{"compound": "fluorite-type PtSn2", "space_group": "Fm-3m", "method": "PBEsol + SOC", "maximum phonon energy [meV]": 22}
{"compound": "molybdenum mononitride", "space_group": "P63/mmc", "method": "DFT-r2SCAN", "maximum phonon energy [meV]": 76}
{"compound": "MgZnSe2", "space_group": "P-4m2", "system": "electrons", "method": "PBEsol on HSE06 bands", "maximum phonon energy [meV]": 43}